Calculated properties

Within MS0, CsCl-type CsI [Pm-3m] is found to have a unit cell volume of 100.5 Å³ and a number of formula units Z of 1.